DFT (r2SCAN) predicts that Pt2AgAu (space group R-3m) has an electronic DOS at the Fermi energy of 0.42 per eV per atom.

DFT (PBEsol) gives In6AsSb5(110) (space group Amm2) (film thickness 8.4 Å) an electronic density of states near the Fermi level (within about 0.2 eV) of 0.375 states/eV per atom.

DFT (r2SCAN) predicts that TiNi2 (space group I4/mmm) has a magnetic moment per atom of 0.00 μ_B/atom.

PET-OMat-S (machine-learned potential) predicts that Tl2MnF5 (thallium manganese fluoride) (space group P4/mmm) has an elastic stiffness coefficient c44 of 5.34 GPa, a polycrystalline Poisson's ratio ν (Hill average) of 0.335, a vL (polycrystal) of 2.446 km s⁻¹, a transverse acoustic velocity vT in polycrystalline form of 1.219 km s⁻¹ and a Debye temperature ΘD from the average sound velocity of 149.8 K.

optB88-vdW gives SrCu3Si2 (strontium copper silicide) (space group P6/mmm) (constrained to the SrPt3Si2 lattice) an electronic density of states near the Fermi level (within about 0.2 eV) of 0.457 states/eV per atom.

TASK gives Zr5Ti3Se8 (zirconium titanium selenide) (space group Cm) a calculated band gap Eg of 0.00 eV.

r2SCAN+rVV10 gives RbNaCdCl4 (rubidium sodium cadmium chloride) (space group P21/m) a distance to the convex hull of 95 meV/atom, a cohesive energy of 3.05 eV/atom and a mass density of 3.00 g cm⁻³.

vdW-DF-cx gives YIr2In intermetallic (space group P63/mmc) an electronic density of states near the Fermi level (within about 0.2 eV) of 1.032 states/eV per atom.

DFT (r2SCAN) gives Ca5Cu2Ag intermetallic (space group I4/mcm) a plasma frequency of 3.17 eV, an rms band velocity at the Fermi level of 4.36 ×10⁵ m/s, a product of resistivity and mean free path of 22.7 ×10⁻¹⁶ Ω m², a minimum plasma frequency of 2.99 eV, a plasma frequency along the direction where it is highest of 3.26 eV and a resistivity scaling figure of merit ρλ for the best axis of 21.4 ×10⁻¹⁶ Ω m².

DFT (r2SCAN) predicts that CePdAl intermetallic (space group P-62m) has a worst-axis ρ0λ of 28.6 ×10⁻¹⁶ Ω m² and a degree of transport spin polarisation of -33 %.

r2SCAN+rVV10 predicts that C3H10Cl5Hg2N (space group P-1) has an electron effective mass m* of 0.90 m_e.

DFT (r2SCAN) predicts that TmMgGa intermetallic (space group P-62m) has an ε1 at 633 nm of -2.7 and an imaginary permittivity ε″ at 633 nm of 31.

r2SCAN+rVV10 with HSE06 band edges predicts that the Pd (100)/ML GaS contact (remark: this method failed a lab check: a barrier's change between two contacts, against spectra) has a Schottky barrier height for electrons of 1.156 eV and a Schottky barrier height for holes of 2.118 eV.

DFT (PBEsol) predicts that Y4SSe5 (space group C2/m) has an enthalpy of formation of -1.85 eV/atom.

r2SCAN+U predicts that SrLaCrSnO6 (space group Pc) has an electric field gradient Vzz at Sr of -4.86 ×10²¹ V/m², an EFG asymmetry parameter η at the Sr site of 0.44, a Sr quadrupolar coupling constant CQ (absolute value) of 35.8 MHz, a highest nuclear quadrupole resonance frequency of strontium of 5.87 MHz, an electric field gradient Vzz at La of -10.9 ×10²¹ V/m² and an EFG asymmetry parameter η at the La site of 0.33.

PBEsol+DMFT at 600 K with a fixed double counting gives La2Fe4SnGe3 (lanthanum iron tin germanide) (space group Amm2) (double counting: fixed, bands: pbesol, kelvin: 600) a spectral weight on magnetic ions normalised to the total at the poorer edge of the DMFT energy gap, assigned 0 if there is no gap or a broad band sets it of 0.00 %.

PET-MAD-S 1.6+D3(BJ) (machine-learned potential) gives a two-dimensional structure of CaPS3 (space group R-3) (2-layer stack) a cleavage energy Ecl of 0.26 J/m^2.

DFT (r2SCAN) gives Sr2Pt3O8 (space group R-3m) (at 600 K) a lattice contribution to the thermal conductivity parallel to a of 11 W m⁻¹ K⁻¹, a κph ∥ b of 11 W m⁻¹ K⁻¹ and a κL,c of 6.3 W m⁻¹ K⁻¹.

DFT (r2SCAN) gives Ti6Ir7Al16 intermetallic (space group Fm-3m) a mass density of 7.78 g cm⁻³.

DFT (r2SCAN) gives Ca2Ir3Ga5 intermetallic (space group Ibam) a mean Bader effective charge QB of Ca of 1.40 e, a mean Bader effective charge QB of Ir of -1.33 e and a mean Bader effective charge QB of Ga of 0.24 e.

r2SCAN+DMFT at 600 K with a fixed double counting, paramagnetic gives FeGa3 intermetallic (space group P63/mmc) (double counting: fixed, kelvin: 600) a PM-state E_gap (DMFT) of 0.0 eV and a DMFT mass enhancement of 1.40.

DFT (r2SCAN) predicts that Ni3Ir2Zn2 intermetallic (space group C2/m) has a magnetic polarization J of 0.31 T and a degree of spin polarisation at the Fermi energy of -17 %.

DFT (r2SCAN) gives Ta4Fe4Si7 (tantalum iron silicide) (space group I4/mmm) a magnetic moment per atom of 0.00 μ_B/atom.

r2SCAN, of the electrons alone, at long wavelengths gives HfY2GeTe6 (space group C2/m) a refractive index anisotropy (Δn) of 0.379 and a refractive index of 3.434.